r2SCAN meta-GGA predicts that LaCo2Ni3 [#65] has an atomic volume of 14.4 A^3/atom.
r2SCAN meta-GGA gives Nb2Fe5GeB2 [#127] a mean Bader effective charge QB of Nb of 1.25 e, a mean Bader effective charge QB of Fe of -0.12 e, a mean Bader effective charge QB of Ge of -0.31 e and a mean Bader effective charge QB of B of -0.78 e.
r2SCAN+rVV10 predicts that Pb3As2 [#166] has a shear modulus of 23 GPa and a Young's modulus E of 58 GPa.
PET-OMat, by classical dynamics gives orthorhombic CaVO3 [#62] (element: O, temperature: 1200, vacancies: 2) a log₁₀ D*(O) (value or upper bound, 1200 K, 2% O vacancies, uMLIP MD) of -5.97 cm²/s, a log₁₀ of the MD-simulated 1200 K O ionic conductivity σ (O vacancy fraction 2%, universal MLIP, may be an upper limit) of -0.46 S/cm and an O diffusion activation energy Ea (2% of O sites vacant, MD with a universal MLIP) of 0.34 eV.
HSE06 hybrid DFT gives a missing tellurium atom (V_Te) in ordered Sr0.5Ca0.5Te0.5Se0.5 [#160] (remark: further charges may be stable) a transition level ε(1+/2+) measured from the VBM of 1.26 eV, a transition level ε(1+/2+) measured down from the CBM of 1.15 eV, a transition level ε(0/1+) measured from the VBM of 2.09 eV and a transition level ε(0/1+) measured down from the CBM of 0.32 eV.
r2SCAN+rVV10 with HSE06 band edges predicts that cubic Ti3AlN(110) on a rhombohedral GaF3(10-14) substrate (remark: this method failed a lab check: a barrier's change between two metals on one substrate) has an electron Schottky barrier of 1.19 eV and a hole Schottky barrier of 6.57 eV.
r2SCAN meta-GGA gives TiFePt14 [#123] a Fe-projected spin moment magnitude from a calculation with spin-orbit coupling of 3.54 μB and a total ms (with SOC) of 5.50 μB per formula unit.
r2SCAN+rVV10 predicts that CrIrTe [#38] has a saturation magnetisation μ_0M_s of 0.056 T and a spin polarisation P(EF) of -22 %.